Calculated properties

Formula & Space group & System & Functional & Result \\
\hline
Ni5Pt6 & P1 & - & r²SCAN & states at the Fermi level per eV per atom of its element (Ni 3d) 0.88; states at the Fermi level per eV per atom of its element (Pt 5d) 0.56 \\
C26H34N4O10 & P-1 & - & r2SCAN+rVV10 & electrons per atom (filled shells, C 2p) 2.7; band centre from the valence band top (filled shells, C 2p) -4.83 eV; electrons per atom (filled shells, H 1s) 0.6; band centre from the valence band top (filled shells, H 1s) -6.48 eV; electrons per atom (filled shells, O 2p) 4.9; band centre from the valence band top (filled shells, O 2p) -3.58 eV \\
ordered Hg0.5Zn0.5Se & P-4m2 & p-type carriers & HSE06+SOC & Seebeck coefficient at 900 K (doping 1e+18 per cm³) 552 μV/K; Seebeck coefficient at 900 K (doping 1e+19 per cm³) 443 μV/K; Seebeck coefficient at 900 K (doping 1e+20 per cm³) 259 μV/K; Seebeck coefficient at 900 K (doping 1e+21 per cm³) 116 μV/K \\
I4/mmm Ca4P2O(001) on P213 RuSi(100) & - & - & r2SCAN+rVV10 with HSE06 band edges & valence offset (film less substrate) -0.974 eV; conduction offset (film less substrate) 0.365 eV \\